AuAg2Ca3PSb2 in Pm, no. 6 by DFT-PBEsol => unit-cell volume (Z = 1) 198.4 Å³
lanthanum niobium germanide (La3Nb2Ge2) in P4/nmm, no. 129 by DFT-r2SCAN => unit-cell volume (70 atoms) 1839 Å³
Ba2FeBiO6 in Fm-3m by DFT-PBEsol (remark: not the ground state) => unit-cell volume (Z = 4) 564.6 Å³
Ti5Nb3 in P4/mmm by DFT-PBEsol => unit-cell volume 134.5 Å³, number of atoms in the cell 8
HfTiN in P4/nmm by DFT-HSE06 => unit-cell volume (Z = 2) 81.59 Å³, volume per atom 13.60 Å³
VTl2I5Br in I4mm, no. 107 by DFT-r2SCAN => unit-cell volume (Z = 2) 661.0 Å³
CoFe2O4 in Imma by DFT-PBE => unit-cell volume (28 atoms) 290.6 Å³, volume per atom 10.38 Å³
BiSbTe in P3m1, no. 156 by PET-MAD-S 1.6 (machine-learned potential) => unit-cell volume (9 atoms) 310.5 Å³
Fe-Pd-Cu-Al compound Fe6PdCuAl8 in P4/mmm, no. 123 by DFT-r2SCAN => unit-cell volume (16 atoms) 203.7 Å³
InSiS3 in C2/m, no. 12 by rVV10 => unit-cell volume (20 atoms) 458.0 Å³, volume per atom 22.90 Å³
niobium vanadium carbide (NbV2C2) in R-3m, no. 166 by DFT (LDA) => unit-cell volume (hexagonal axes) 160.6 Å³, number of formula units Z 3, volume per atom 10.71 Å³
magnesium indium hafnium oxide (MgIn2HfO6) in R-3, no. 148 by TPSS => unit-cell volume (hexagonal axes, 30 atoms) 378.6 Å³